[r2SCAN+rVV10] tetragonal zirconium orthogermanate [I41/a]: interfacial adhesion work W_adh with Al(111) at the r²SCAN+rVV10 level = 1.63 J/m², interfacial energy γ with the aluminum (111) surface calculated using r2SCAN+rVV10 = 0.86 J/m², Wad/W_coh with Al(111) (r²SCAN+rVV10) = 0.741
[r2SCAN+rVV10] ThSi2 [P6/mmm], partner: Al(111), face: (1 1 0): interfacial adhesion work W_adh with Al(111) at the r²SCAN+rVV10 level = 1.52 J/m², Wad/W_coh with Al(111) (r²SCAN+rVV10) = 0.69, interfacial energy γ with the aluminum (111) surface calculated using r2SCAN+rVV10 = 0.73 J/m²